r2SCAN run on Sr3AsN (Pnma) finished: unit cell volume (20 atoms) = 527.2 Å³
PBEsol run on Pb2TeSe (P4/mmm) finished: unit cell volume = 124.0 Å³, number of atoms in the cell = 4
r2SCAN run on Au2AgPd8 (C2/m) finished: volume of the unit cell = 343.0 Å³, number of formula units Z = 2
HSE06 run on ZnPb2F6 (Aea2) finished: unit cell volume = 537.8 Å³, number of atoms in the cell = 36
HSE06 run on AlAgNi2 (Fmmm) finished: cell volume V (Z = 4) = 205.0 Å³, volume per atom = 12.81 Å³
HSE06 run on Ga3Al5P4As4 (P1) finished: volume of the unit cell = 278.0 Å³, number of formula units Z = 1
r2SCAN run on Zn2Mn3Ge5 (Cmcm) finished: volume of the unit cell (Z = 16) = 2781 Å³
HSE06 run on tetragonal Cu2S finished: cell volume V = 181.4 Å³, number of formula units Z = 4
optPBE-vdW run on Li3SbO4 (C2/m) finished: cell volume V = 156.2 Å³, number of formula units Z = 2, volume per atom = 9.761 Å³
r²SCAN+SOC run on Cu4RhPtMg2 (I4/mmm) finished: unit cell volume (16 atoms) = 214.0 Å³
PET-OMat-S (machine-learned potential) run on ZnBeSe2 (P3m1) finished: cell volume = 81.80 Å³, number of atoms in the cell = 4
PET-MAD-S 1.6 (machine-learned potential) run on NbTaP2 (Imm2) finished: volume of the unit cell = 126.9 Å³, number of atoms in the cell = 8
r2SCAN run on Zn6CuIr (P4/mmm) finished: unit cell volume (8 atoms) = 107.1 Å³
r2SCAN run on TaN (P63mc) finished: unit cell volume (4 atoms) = 52.00 Å³
PBEsol run on HgK2SiS2Se2 (C2) finished: unit cell volume (16 atoms) = 404.9 Å³
PBEsol run on AlCuAuMn (F-43m) finished: unit-cell volume (Z = 4) = 226.0 Å³
r2SCAN run on Hf3LaN4 (R-3m) finished: unit cell volume (hexagonal axes, Z = 3) = 310.3 Å³
r²SCAN+rVV10 run on CoKS2 (C2/c) finished: volume of the conventional unit cell = 368.5 Å³, number of atoms in the cell = 16, volume per atom = 23.03 Å³
CHGNet 0.3.0 (machine-learned potential) run on Cd2Hf (Fd-3m) finished: volume of the conventional unit cell (24 atoms) = 506.8 Å³
r2SCAN run on V2C (P-3m1) finished: unit cell volume (3 atoms) = 32.27 Å³
SevenNet-0 (machine-learned potential) run on Sc2ZrTiCo4 (P4/mmm) finished: unit cell volume = 120.8 Å³, number of atoms in the cell = 8
r2SCAN run on Zn11MnSc (C2/m) finished: unit cell volume (Z = 2) = 385.6 Å³, volume per atom = 14.83 Å³
SevenNet-0 (machine-learned potential) run on CaAl2Si2-type Mg2BaAs2 finished: unit cell volume = 138.3 Å³, number of atoms in the cell = 5
HSE06 run on Mo3NbZr2 (R-3m) finished: unit cell volume (hexagonal axes, 18 atoms) = 332.7 Å³, volume per atom = 18.48 Å³
PBEsol run on ZnCd3S4 (I-42m) finished: volume of the unit cell = 371.0 Å³, number of formula units Z = 2, volume per atom = 23.19 Å³
PET-OMat-S+D3(BJ) (machine-learned potential) run on AlHgSI (P3m1) finished: volume of the unit cell = 116.4 Å³, number of atoms in the cell = 4
r2SCAN run on AgClF (Cmmm) finished: unit cell volume = 230.2 Å³, number of formula units Z = 4
PBEsol run on ZnCdMgSe3 (Imm2) finished: volume of the unit cell = 305.5 Å³, number of formula units Z = 2
PET-OMat-S (machine-learned potential) run on Pb4Ge7C5 (Pm) finished: conventional cell volume (Z = 1) = 325.3 Å³, volume per atom = 20.33 Å³
r²SCAN+rVV10 run on CsHS4 (P1) finished: conventional cell volume = 154.4 Å³, number of formula units Z = 1
PBE run on Al7Pd2Re11 (P4/mmm) finished: volume of the unit cell (20 atoms) = 290.4 Å³, volume per atom = 14.52 Å³
r2SCAN run on PtRhV (Cmmm) finished: cell volume (Z = 4) = 168.8 Å³